Computed values

Pt2B in No. 194, Cd_Pt center, 1 in 16; MACE-MPA-0 (machine-learned potential); substitution energy E_sub: 0.3 eV
pyrite-type GeN2 in No. 205, S_Ge center, 1 in 8; PET-OMat-S+D3(BJ) (machine-learned potential); substitution energy E_sub: 4.0 eV